DFT results

compound, space group, theory, 44 component of the elastic stiffness tensor in Voigt notation [GPa], 55 component of the elastic stiffness tensor in Voigt notation [GPa], 66 component of the elastic stiffness tensor in Voigt notation [GPa]
MnFeAl₁₂, Amm2, DFT-r2SCAN, 80.0, 76.2, 51.0
LaMgON, Pca21, DFT-r2SCAN, 53.6, 50.4, 53.9